We ran r2SCAN shifted to the HSE06 gap on Ti2O(PO4)2·2H2O (space group #2) and found that its refractive index at 589 nm (at 42° from c) is 1.77, its refractive index at 589 nm (at 46° from a) is 1.84 and its refractive index at 589 nm (at 13° from b) is 1.88. When Na5GaGe2 (space group #11) is calculated with r2SCAN shifted to the HSE06 gap, the refractive index at 589 nm (at 46° from c) is 3.93, the refractive index at 589 nm (at 38° from a) is 2.91 and the refractive index at 589 nm (along b) is 3.05. When FrSnAs (space group P63mc) is calculated with r2SCAN+rVV10 shifted to the HSE06 gap, the refractive index at 589 nm (across c) is 4.29 and the refractive index at 589 nm (along c) is 3.35. When Mg2HgZn2Se5 (space group #119) is calculated with r2SCAN+rVV10 shifted to the HSE06 gap, the refractive index at 589 nm (across c) is 2.76 and the refractive index at 589 nm (along c) is 2.69. We ran r2SCAN+rVV10 shifted to the HSE06 gap on Ba2PAt (space group #166) and found that its refractive index at 589 nm (across c) is 2.82 and its refractive index at 589 nm (along c) is 2.75. We ran r2SCAN+rVV10 shifted to the HSE06 gap on Cs2TlI3 (space group Immm) and found that its refractive index at 589 nm (along a) is 1.97, its refractive index at 589 nm (along b) is 1.96 and its refractive index at 589 nm (along c) is 1.94. We ran r2SCAN+rVV10 shifted to the HSE06 gap on C14H14Cl2CuN2O (space group P21) and found that its refractive index at 589 nm (along b) is 1.64, its refractive index at 589 nm (perpendicular to the bc plane) is 1.88 and its refractive index at 589 nm (along c) is 1.97. We ran r2SCAN shifted to the HSE06 gap on Bi2O3 (space group #164) and found that its refractive index at 589 nm (across c) is 2.94 and its refractive index at 589 nm (along c) is 2.90. In the lab, Bi2O3 (α (bismite), P21/c) shows a refractive index of 2.42 (at 589 nm). In the lab, Bi2O3 (α, P21/c) shows a refractive index of 2.43 (at 589 nm). We ran r2SCAN+rVV10 shifted to the HSE06 gap on K3Ag3Bi2 (space group #166) and found that its refractive index at 589 nm (across c) is 4.22 and its refractive index at 589 nm (along c) is 6.04. When SrCuZn(PO4)2 (space group #2) is calculated with r2SCAN shifted to the HSE06 gap, the refractive index at 589 nm (at 43° from b) is 1.67, the refractive index at 589 nm (at 50° from b) is 1.73 and the refractive index at 589 nm (at 33° from c) is 1.74. When BiP3O9 (space group #14) is calculated with r2SCAN shifted to the HSE06 gap with spin–orbit coupling, the refractive index at 589 nm (at 9° from a) is 1.76, the refractive index at 589 nm (along b) is 1.77 and the refractive index at 589 nm (nearly perpendicular to the ab plane) is 1.78. When NiCl2·2H2O (space group C2/m) is calculated with r2SCAN+U+rVV10 shifted to the HSE06 gap, the refractive index at 589 nm (along b) is 1.68, the refractive index at 589 nm (at 37° from a) is 1.73 and the refractive index at 589 nm (at 44° from c) is 1.79. In the lab, NiCl2·2H2O (C2/m) shows a refractive index of 1.62 (single crystal, at 589 nm, least principal value, 293 K, immersion). We ran r2SCAN+rVV10 shifted to the HSE06 gap on PaBr3Cl (space group #63) and found that its refractive index at 589 nm (along a) is 1.98, its refractive index at 589 nm (along b) is 1.79 and its refractive index at 589 nm (along c) is 1.86. We ran r2SCAN+rVV10 shifted to the HSE06 gap on Pb2InNpCl8 (space group #10) and found that its refractive index at 589 nm (at 9° from c) is 1.94, its refractive index at 589 nm (along b) is 2.01 and its refractive index at 589 nm (nearly perpendicular to the bc plane) is 2.02. When C12H16BN6NaS3 (space group P-1) is calculated with r2SCAN+rVV10 shifted to the HSE06 gap, the refractive index at 589 nm (at 55° from b) is 1.77, the refractive index at 589 nm (at 36° from b) is 1.84 and the refractive index at 589 nm (at 46° from c) is 1.91. We ran r2SCAN shifted to the HSE06 gap on Rb2Cr2UO10 (space group #2) and found that its refractive index at 589 nm (at 32° from b) is 1.88, its refractive index at 589 nm (at 40° from a) is 1.94 and its refractive index at 589 nm (along c) is 1.97. We ran r2SCAN+rVV10 shifted to the HSE06 gap on C11H9BrN2O2 (space group #2) and found that its refractive index at 589 nm (at 52° from c) is 1.51, its refractive index at 589 nm (at 34° from a) is 1.96 and its refractive index at 589 nm (at 40° from b) is 2.15. We ran r2SCAN+rVV10 shifted to the HSE06 gap on Cs3SrGe2Cl9 (space group #164) and found that its refractive index at 589 nm (across c) is 2.01 and its refractive index at 589 nm (along c) is 1.99. When PbCu2O2 (space group C2/c) is calculated with r2SCAN shifted to the HSE06 gap, the refractive index at 589 nm (at 29° from c) is 2.88, the refractive index at 589 nm (at 13° from a) is 3.00 and the refractive index at 589 nm (along b) is 3.08. When Na3RuCl7 (space group #8) is calculated with r2SCAN+rVV10 shifted to the HSE06 gap, the refractive index at 589 nm (at 12° from a) is 1.64, the refractive index at 589 nm (along b) is 1.75 and the refractive index at 589 nm (at 17° from c) is 1.91. We ran r2SCAN+U shifted to the HSE06 gap on V4O3F9 (space group #1) and found that its refractive index at 589 nm (at 43° from a) is 1.87, its refractive index at 589 nm (at 44° from b) is 2.08 and its refractive index at 589 nm (at 46° from b) is 2.30. We ran r2SCAN+U+rVV10 shifted to the HSE06 gap on CsK2MnCl5 (space group #140) and found that its refractive index at 589 nm (across c) is 1.66 and its refractive index at 589 nm (along c) is 1.68. We ran r2SCAN+rVV10 shifted to the HSE06 gap on C4H14CdCl2N2O5S (space group #4) and found that its refractive index at 589 nm (at 26° from a) is 1.62, its refractive index at 589 nm (along b) is 1.66 and its refractive index at 589 nm (at 51° from c) is 1.66. When C11H8O4 (space group #2) is calculated with r2SCAN+rVV10 shifted to the HSE06 gap, the refractive index at 589 nm (at 34° from a) is 1.52, the refractive index at 589 nm (at 23° from c) is 1.92 and the refractive index at 589 nm (at 51° from b) is 2.32.